First-principles data

compound & space group & experiment & theory & result \\
\hline
orthorhombic NiLa$_{10}$Si$_{5}$ & #42 & - & DFT-r2SCAN & states at the Fermi level per eV per atom of its element (La 5d) 0.78; states at the Fermi level per eV per atom of its element (La 4f) 0.066; states at the Fermi level per eV per atom of its element (Ni 3d) 0.28; states at the Fermi level per eV per atom of its element (Si 3p) 0.15 \\
SnS2 & Fd-3m & SnS2 (CdI2 type, P-3m1): size of the birefringence = 0.69 (single crystal, at 690 nm) & DFT-PBEsol & lowest optical phonon at the zone centre (negative if imaginary) 57.52 cm⁻¹; birefringence (extraordinary less ordinary index) 0.000 \\